Simulation summary

When Sr₃Ag₄Ge₂ (C2/m, no. 12) is calculated with DFT (r2SCAN), the R at λ = 450 nm is 52 %, the R at λ = 550 nm is 62 %, the R at λ = 633 nm is 64 % and the R at λ = 650 nm is 63 %. We ran DFT (r2SCAN) on Na3Mn2CrSe6 (C2/m) and found that its mean atomic volume is 21.2 Å³ per atom.